[DFT-r2SCAN] RbBr3 (space group P21): magnetic moment = 0.00 μB per formula unit
[PBE+U] Mn3CuF8 (space group P2/m) (remark: another spin order may be lower): magnetic moment = 4.00 μB per formula unit
[DFT-r2SCAN] CaRhSn2 (space group Cmcm): magnetic moment per formula unit = 0.00 μB
[DFT-r2SCAN] Be15MgS16 (space group I-43m, cubic): net magnetic moment per f.u. = 0.00 μB